Q: What does r²SCAN+rVV10 give for rhombohedral Ag₆Cl₁₂Se in R-3, No. 148?
A: The energy above hull is 40 meV/atom, the cohesive energy is 2.56 eV/atom, the states at Fermi level is 0.38 per eV per atom, the unenhanced Sommerfeld coefficient is 17.1 mJ/(mol K²) and the density is 4.37 g/cm³.

Q: What does r2SCAN meta-GGA give for Pt5Cu2In in Pbam?
A: The energy above hull is 45 meV/atom, the cohesive energy is 5.09 eV/atom, the states at Fermi level is 0.52 per eV per atom, the unenhanced Sommerfeld coefficient is 9.84 mJ/(mol K²), the density is 16.9 g/cm³ and the formation energy with spin-orbit coupling is -0.241 eV/atom.

Q: What does r2SCAN meta-GGA give for YNi2Ge in P63/mmc?
A: The energy above hull is 54 meV/atom, the cohesive energy is 4.93 eV/atom, the states at Fermi level is 0.58 per eV per atom, the unenhanced Sommerfeld coefficient is 5.52 mJ/(mol K²) and the density is 7.15 g/cm³.

Task: estimate the r2SCAN meta-GGA result for monoclinic PdSc₂Zn₆ in C2/m, No. 12.
Answer: energy above hull 57 meV/atom, cohesive energy 2.71 eV/atom, states at Fermi level 0.44 per eV per atom, unenhanced Sommerfeld coefficient 9.36 mJ/(mol K²) and density 6.72 g/cm³